Simulation summary

Y3RuAl3Sn2 (P-62m, #189) was studied in r2SCAN, where its unit cell volume (Z = 1) equals 197.5 Å³ and its volume per atom equals 21.95 Å³.
Within MACE-MPA-0 (machine-learned potential), NaNSiO (R3m, #160) is found to have a unit cell volume (hexagonal axes, 12 atoms) of 210.7 Å³.
Within PBE+D3, AgInCl4 (C2/m, #12) is found to have a unit cell volume (Z = 2) of 305.1 Å³.
Ni3InN (Pm-3m) was studied in PBEsol, where its unit cell volume (5 atoms) equals 55.69 Å³.
Within r2SCAN, Y4NiSe2S (P2/m, #10) is found to have a unit cell volume of 184.3 Å³, a number of atoms in the cell of 8 and a volume per atom of 23.04 Å³.
Within r2SCAN, Cs2AgGa3F12 (R-3m, #166) is found to have a unit cell volume (hexagonal axes) of 857.0 Å³ and a number of formula units Z of 3.
Within PBEsol, ZnGa2GeN4 (I-42m, #121) is found to have a unit cell volume of 181.3 Å³, a number of atoms in the cell of 16 and a volume per atom of 11.33 Å³.
ZrHgS2 (R-3m, #166) was studied in AM05, where its unit cell volume (hexagonal axes) equals 273.5 Å³ and its number of atoms in the cell equals 12.
Cd2Hg3Se2Te3 (Cm, #8) was studied in r2SCAN, where its unit cell volume (20 atoms) equals 656.1 Å³.
In4Al3P6Sb (R3m, #160) was studied in SOGGA, where its unit cell volume (hexagonal axes, 42 atoms) equals 1014 Å³.
CuC4N3 (C2/c) was studied in r2SCAN+rVV10, where its unit cell volume equals 431.4 Å³ and its number of atoms in the cell equals 32.
TiN was studied in LDA, where its unit cell volume equals 72.61 Å³ and its number of atoms in the cell equals 8.
Within MACE-MPA-0 (machine-learned potential), UGeO4 (I41/amd, #141) is found to have a unit cell volume of 331.7 Å³, a number of atoms in the cell of 24 and a volume per atom of 13.82 Å³.
Within HISS, BaAgGa3 (Fmm2, #42) is found to have a unit cell volume of 461.2 Å³ and a number of atoms in the cell of 20.
Within PET-OMat-S+D3(BJ) (machine-learned potential), InGaTe2 (P3m1, #156) is found to have a unit cell volume of 388.4 Å³, a number of formula units Z of 3 and a volume per atom of 32.37 Å³.
Within PBE+D3(BJ), NbWS3Se (Pmm2, #25) is found to have a unit cell volume (Z = 2) of 223.5 Å³.